When the yttrium cadmium indium oxide YCdInO4 (R3m, no. 160) is calculated with DFT (r2SCAN), the volume of the conventional unit cell (hexagonal axes, Z = 3) is 319.3 Å³.
We ran r²SCAN+rVV10 on the mercury cadmium telluride HgCd3Te4 (P-43m, no. 215) and found that its volume of the conventional unit cell is 277.0 Å³, its number of formula units Z is 1 and its volume per atom is 34.63 Å³.
When PdSe2S4Cl2 (P-1) is calculated with r²SCAN+rVV10, the volume of the conventional unit cell (Z = 1) is 217.4 Å³.
When Li2LaCoH8 (P-3m1) is calculated with DFT (r2SCAN), the volume of the conventional unit cell (12 atoms) is 103.3 Å³ and the volume per atom is 8.610 Å³.